{"formula": "triclinic Ga₂AlAsSe₃", "sg": "No. 1", "xc": "DFT-r2SCAN", "unit-cell volume (Z = 1) [Å³]": 169.5}
{"formula": "orthorhombic YZnGa", "sg": "No. 71", "xc": "DFT-r2SCAN", "cell volume (Z = 4) [Å³]": 241.0}